Calculated properties

Cs2PdC2 (space group P-3m1, #164), n-type carriers
functional: HSE06 with spin–orbit coupling
S at carrier concentration 1e+18 cm⁻³ and T = 900 K: -730 uV/K
S at carrier concentration 1e+19 cm⁻³ and T = 900 K: -532 uV/K
S at carrier concentration 1e+20 cm⁻³ and T = 900 K: -335 uV/K
S at carrier concentration 1e+21 cm⁻³ and T = 900 K: -150 uV/K

YWB4 (space group Pbam, #55), Si substituting for B, site multiplicity 4, Wyckoff letter h, frac. coords 0.21 0.81 0.5
functional: HSE
donor level (+/0) above Ev: 0.42 eV
donor level (+/0) below Ec: 0.00 eV